| Formula | Symmetry | Method | Result |
|---|---|---|---|
| Na3H2F | No. 164 | GGA-PBEsol | unit cell volume (Z = 1) 79.70 Å³; volume per atom 13.28 Å³ |
| Cr3Pb | No. 223 | PET-OMat-S (machine-learned potential) | unit cell volume 112.8 Å³; number of formula units Z 2 |
| IrPtSi2 | No. 26 | GGA-PBEsol | unit cell volume 116.0 Å³; number of atoms in the cell 8; volume per atom 14.50 Å³ |
| In2GaP3 | No. 44 | LDA | unit cell volume 275.6 Å³; number of atoms in the cell 12 |